Calculated properties

Formula  Symmetry  Method  Result
BaErAgTe₃  Cmcm, orthorhombic  r2SCAN+rVV10  cell volume V 758.2 Å³; number of formula units Z 4
FeRuP  Amm2, orthorhombic  MACE-MPA-0 (machine-learned potential)  cell volume V (18 atoms) 224.1 Å³
NdSbO₄ (neodymium orthoantimonate)  P2₁/c, monoclinic  r2SCAN meta-GGA  cell volume V (Z = 4) 319.9 Å³; volume per atom 13.33 Å³
PbGe₂  P3m1, trigonal  PET-OMAD-S (machine-learned potential)  cell volume V 336.6 Å³; number of formula units Z 4
YMn₄Au₃  P4/mmm, tetragonal  r2SCAN meta-GGA  cell volume V (16 atoms) 280.3 Å³; volume per atom 17.52 Å³
ScY₂AlN₄  Cmmm, orthorhombic  vdW-DF-cx  cell volume V 200.9 Å³; number of formula units Z 2; volume per atom 12.55 Å³
cassiterite (stannic oxide)  -  DFT (PBE)  cell volume V 75.71 Å³; number of formula units Z 2
Y₃Pd₃CdPb₂  Amm2, orthorhombic  PET-OMat-S (machine-learned potential)  cell volume V (18 atoms) 408.7 Å³
Hg3ZnSe4  I-42m  r2SCAN meta-GGA  cell volume V (16 atoms) 442.2 Å³
AlSBr  P3m1, trigonal  PET-OMAD-S+D3(BJ) (machine-learned potential)  cell volume V (3 atoms) 69.90 Å³
PtNi₃Ge₄  Pm, monoclinic  DFT (PBEsol)  cell volume V 111.4 Å³; number of formula units Z 1; volume per atom 13.92 Å³
TiSi₂O₆  C222, orthorhombic  PBE+U  cell volume V 289.0 Å³; number of atoms in the cell 18
B2 TiRu  -  r2SCAN meta-GGA  cell volume V 28.84 Å³; number of formula units Z 1
Al₂Ga₄P₅As  P1, triclinic  PET-OMAD-S (machine-learned potential)  cell volume V 247.5 Å³; number of formula units Z 1
ordered PdI₁.₅Br₀.₅  P2₁, monoclinic  r2SCAN meta-GGA  cell volume V (12 atoms) 417.2 Å³; volume per atom 34.77 Å³
YCoMnO5  C2/c  r2SCAN+U  cell volume V (Z = 8) 711.7 Å³; volume per atom 11.12 Å³
TaRu₂  I4/mmm, tetragonal  PET-OMat-S (machine-learned potential)  cell volume V 92.13 Å³; number of atoms in the cell 6; volume per atom 15.36 Å³
HfSbO₄  C2/m, monoclinic  vdW-DF2  cell volume V (12 atoms) 184.6 Å³
AcO(NO3)  Pmmn  r2SCAN meta-GGA  cell volume V 167.5 Å³; number of atoms in the cell 12
KNa2TlBr4  Imma  r2SCAN meta-GGA  cell volume V 1030 Å³; number of atoms in the cell 32
Ba (barium metal)  Im3̄m, cubic  optB88-vdW  cell volume V 123.3 Å³; number of atoms in the cell 2
NbO  P4/nmm  DFT (PBEsol)  cell volume V (Z = 2) 45.45 Å³
Ca12Se3F20  C2/m  r2SCAN meta-GGA  cell volume V 1057 Å³; number of formula units Z 2
KYNb2O6  I-42m  r2SCAN meta-GGA  cell volume V (Z = 2) 251.0 Å³